Calculations on the (112) surface of Cd2TeSe (space group P-4m2) with DFT-r2SCAN yield a valence band maximum below the vacuum level of 5.70 eV.
With DFT-r2SCAN, we obtain for SnPt3La2 (space group P63/mmc) a real permittivity ε′ at 633 nm of 3.7 and an imaginary permittivity ε″ at 633 nm of 21.
With r²SCAN with spin–orbit coupling, we obtain for Al2TeO6 (space group P42/mnm) a magnitude of the valence-band spin splitting of 0.00 meV, a valence-band spin-splitting coefficient α of 0.00 eV Å, a conduction-band spin splitting of 0.00 meV and a coefficient α of the linear-in-k spin splitting in the conduction band of 0.00 eV Å.
With DFT-r2SCAN, we obtain for MgZr2N3 (space group Pnma) a formation enthalpy of -1.74 eV per atom.
With r²SCAN+rVV10, we obtain for La4S2Br3 (space group P-3m1) a width of the photon-energy range with hyperbolic dispersion of 0.64 eV and a mean interband ε″ (800–2500 nm) of 16.
Calculations on Li5Cl4F (space group R-3m) with DFT-r2SCAN yield a lowest optical-branch frequency at the BZ center (negative for an imaginary mode) of -127.7 cm-1.
With DFT-r2SCAN, we obtain for AlRh2Sc3 (space group P4/mmm) a principal EFG component Vzz at the Rh site of -2.61 ×10²¹ V/m², a quadrupole asymmetry parameter for rhodium of 0.00, a principal EFG component Vzz at the Al site of 0.11 ×10²¹ V/m², a quadrupole asymmetry parameter for aluminum of 0.00, a modulus of the aluminum nuclear quadrupole coupling e²Qq/h of 0.401 MHz and a frequency of the uppermost Al NQR line of 0.120 MHz.
Calculations on substitutional magnesium on the copper site in ordered CuAlTe0.5Se1.5 (space group C2) with DFT-HSE06 (remark: further charges may be stable) yield a transition level ε(+1/-1) measured from the VBM of 1.99 eV and a transition level ε(+1/-1) measured down from the CBM of 0.10 eV.
Calculations on Au2PdMn (space group P4/mmm) with DFT-r2SCAN yield a principal EFG component Vzz at the Mn site of 0.84 ×10²¹ V/m², a quadrupole asymmetry parameter for manganese of 0.00, a modulus of the manganese nuclear quadrupole coupling e²Qq/h of 6.71 MHz, a frequency of the uppermost Mn NQR line of 2.01 MHz, a principal EFG component Vzz at the Pd site of -3.49 ×10²¹ V/m² and a quadrupole asymmetry parameter for palladium of 0.00.
With r²SCAN+rVV10, we obtain for a film of Ag(111) on B-terminated AlB2(10−14) a work of interfacial separation per unit area of 1.97 J m-2, a Wad (capped at 2γ_metal) of 1.97 J m-2, an equilibrium contact angle of 54 deg and an interface distance d_int of 1.78 Å.
With DFT-r2SCAN, we obtain for Bi2TeO5 (space group P21/c) a me* of 2.40 m_e.
With r²SCAN+rVV10 with HSE06 band edges, we obtain for substitutional carbon on the antimony site in wurtzite aluminum antimonide (growth conditions giving the lowest defect formation energy) an energy of formation for net charge 0 with the electron chemical potential at the VBM of 2.16 eV and an energy of formation for net charge -1 with the electron chemical potential at the VBM of 2.21 eV.
Calculations on RuTi4Ge (space group F-43m) with DFT-r2SCAN yield a net magnetization of 0.00 μ_B/atom.
Calculations on La2O2Te(103) on Rb2O(111) with r²SCAN+rVV10 yield an interface separation energy of 0.49 J m-2, a shortest interatomic distance across the interface of 2.10 Å and an interface dipole potential of 1.70 eV.
Calculations on 1T-vanadium(II) chloride with RPBE (remark: it relaxed far from the starting structure) yield a spin magnetic moment of V of 2.42 Bohr magnetons.
Calculations on IrGd3 (space group Pnma) with DFT-r2SCAN yield a Bader partial charge averaged over Gd sites of 0.86 e and a Bader partial charge averaged over Ir sites of -2.58 e.